{"formula": "As2CdMg2", "sg": "Fdd2", "xc": "DD-r2SCANH with spin-orbit coupling", "calculated band-gap energy [eV]": 1.48}
{"formula": "CN2Nb2W", "sg": "Amm2", "xc": "HSE06", "calculated band-gap energy [eV]": 0.00}
{"formula": "Cu2GeS2Te", "sg": "Cc", "xc": "HSE06", "calculated band-gap energy [eV]": 0.51}
{"formula": "BiLa2N", "sg": "P4/nmm", "case": "(100) facet, 4.8 Å thin film", "xc": "HSE06", "calculated band-gap energy [eV]": 1.10}
{"formula": "Br2F4TcTl2", "sg": "C2/m", "xc": "HSE06", "calculated band-gap energy [eV]": 2.86}
{"formula": "GeMg2O6Si", "sg": "P1", "case": "+1.5% [001] uniaxial strain, lateral dimensions fixed", "xc": "HSE06@PBE", "calculated band-gap energy [eV]": 2.50}
{"formula": "InS3Sn", "sg": "P-31m", "xc": "DD-RSH-CAM", "calculated band-gap energy [eV]": 1.17}
{"formula": "HfPtRuSb2Ti", "sg": "Cc", "case": "+2.4% [010] uniaxial strain, lateral dimensions fixed", "xc": "DSH+SOC", "calculated band-gap energy [eV]": 1.25}
{"formula": "CdCu2GeSe2Te2", "sg": "Fmm2", "xc": "HSE06", "calculated band-gap energy [eV]": 0.61}
{"formula": "Sc4SeTe4", "sg": "I4/m", "xc": "r2SCAN", "calculated band-gap energy [eV]": 0.00}
{"formula": "CdCu2GeS3Se", "sg": "Cm", "xc": "HSE06", "calculated band-gap energy [eV]": 1.41}
{"formula": "Fe2Ge3La2Si", "sg": "Pm", "xc": "HSE06", "calculated band-gap energy [eV]": 0.00}
{"formula": "K6NbP4", "sg": "P63mc", "xc": "HSE06", "calculated band-gap energy [eV]": 0.00}
{"formula": "Cl5K2La", "sg": "Pnma", "xc": "HSE06", "calculated band-gap energy [eV]": 6.27}
{"formula": "Ca2CdCl8Sn", "sg": "P2/m", "xc": "HSE06", "calculated band-gap energy [eV]": 4.23}
{"formula": "LaNiSnSi", "sg": "Cmcm", "xc": "revTPSS", "calculated band-gap energy [eV]": 0.00}
{"formula": "C3HfTi2", "sg": "P3m1", "xc": "HSE06", "calculated band-gap energy [eV]": 0.00}
{"formula": "GaGeSiY", "sg": "P4/mmm", "case": "m/n superlattice, m = 2, n = 2", "xc": "HSE06", "calculated band-gap energy [eV]": 0.00}
{"formula": "C7Si9", "sg": "P3m1", "case": "pressure: 2 GPa", "xc": "LDA", "calculated band-gap energy [eV]": 0.00}
{"formula": "ZnTe1−xSx (x = 0.889)", "sg": "F-43m", "case": "configurationally random alloy", "xc": "HSE06", "calculated band-gap energy [eV]": 2.76}
{"formula": "Rb3Li2VF9", "sg": "C2/m", "xc": "HSE06", "calculated band-gap energy [eV]": 3.35}
{"formula": "Cd3S7Zn4", "sg": "R3m", "xc": "DD-r2SCANH", "calculated band-gap energy [eV]": 2.80}
{"formula": "Au2Al3Pb", "sg": "R-3m", "xc": "r2SCAN", "calculated band-gap energy [eV]": 0.00}
{"formula": "MnSb2O6Te", "sg": "C2/c", "xc": "r2SCAN+U", "calculated band-gap energy [eV]": 2.39}
{"formula": "FeFr2S2", "sg": "Ibam", "xc": "HSE06", "calculated band-gap energy [eV]": 2.30}
{"formula": "Sr2TeS", "sg": "R-3m", "xc": "HSE06", "calculated band-gap energy [eV]": 2.41}
{"formula": "B2Na2O10TeY2", "sg": "P21/c", "xc": "HSE06", "calculated band-gap energy [eV]": 5.06}
{"formula": "Cs2YScSe4", "sg": "P-3m1", "case": "+1.2% biaxial strain in the (11-20) plane", "xc": "LDA", "calculated band-gap energy [eV]": 1.40}
{"formula": "Ag2F7Sr2", "sg": "C2/m", "xc": "HSE06", "calculated band-gap energy [eV]": 1.36}
{"formula": "ILaTl", "sg": "R-3m", "xc": "HSE06", "calculated band-gap energy [eV]": 0.53}
{"formula": "CsTa(PO4)2", "sg": "P-3m1", "xc": "G0W0 with spin-orbit coupling", "calculated band-gap energy [eV]": 6.23}
{"formula": "MnNa3Se6V2", "sg": "C2/m", "xc": "HSE06", "calculated band-gap energy [eV]": 0.50}